When unstrained C (diamond, Fd-3m) is measured, the thermal conductivity is 2000 W/(m K) (293 K). With r2SCAN meta-GGA, we obtain for diamond (C) ((110) in-plane biaxial strain of -2.4%) a lowest ω_opt(Γ) (< 0 if imaginary) of 1341 1/cm, a direction-averaged lattice contribution to the thermal conductivity at room temperature of 2867 W/(m K) and an orientation-averaged phonon thermal conductivity at room temperature for isotopically pure material of 4002 W/(m K).

With r2SCAN meta-GGA, we obtain for orthorhombic LaAgO3 (Pbcm) an electric field gradient (EFG) V_zz at silver nuclei of 1.49 ×10²¹ V/m², an electric field gradient asymmetry η at the silver nucleus of 0.38, an electric field gradient (EFG) V_zz at lanthanum nuclei of -4.85 ×10²¹ V/m², an electric field gradient asymmetry η at the lanthanum nucleus of 0.76, an absolute value of the nuclear quadrupole coupling constant of lanthanum of 24.1 MHz and a highest zero-field quadrupole resonance frequency of the La nuclei of 4.86 MHz.